DFT results

## HfSTe [C2/m]
r2SCAN+D3(BJ) results
cell volume V (12 atoms): 325.6 Å³

## Hg4S2SeTe [R3m]
PET-MAD-S 1.6 (machine-learned potential) results
unit cell volume (hexagonal axes, 24 atoms): 702.0 Å³

## CrB3O6 [P63/mmc]
r2SCAN+U results
cell volume (Z = 2): 244.4 Å³

## Ge3SbO8 [Immm]
r2SCAN results
unit cell volume: 250.8 Å³
number of atoms in the cell: 24

## Hg4ZnS5 [R3m]
PBE results
conventional cell volume (hexagonal axes): 764.2 Å³
number of formula units Z: 3

## CaSr2BaS4 [Cmmm]
r2SCAN+D3(BJ)+SOC results
unit cell volume: 436.3 Å³
number of formula units Z: 2

## Sr16Co7PtMo8O48 [P-1]
r2SCAN+U results
unit cell volume (Z = 1): 1002 Å³

## VBiLi2S6 [R-3]
PET-OMat-S (machine-learned potential) results
conventional cell volume (hexagonal axes): 604.3 Å³
number of formula units Z: 3
volume per atom: 20.14 Å³

## Cr2AgYO8 [I-4m2]
r2SCAN results
unit cell volume (24 atoms): 320.4 Å³

## AlGa2InAs4 [P-4m2]
r2SCAN results
unit cell volume: 193.3 Å³
number of formula units Z: 1

## IrMo2B2 [Pnnm]
r2SCAN results
unit-cell volume: 223.8 Å³
number of formula units Z: 4

## TlCuSe2 [I-42d]
vdW-DF3-opt2 results
cell volume (Z = 4): 415.5 Å³

## zinc telluride [C222]
Stillinger-Weber (force field) results
remark: doubtful: it relaxed to a cell whose proportions differ from the given one's by over 8%
unit cell volume (12 atoms): 321.6 Å³

## rhombohedral barium titanium oxide [R3m]
PBE results
volume of the unit cell (hexagonal axes): 200.8 Å³
number of atoms in the cell: 15

## Ti2MoCN2 [I4/mmm]
r2SCAN results
volume of the unit cell: 117.7 Å³
number of formula units Z: 2

## SrTiVO5 [C2/c]
r2SCAN results
cell volume V (Z = 4): 414.4 Å³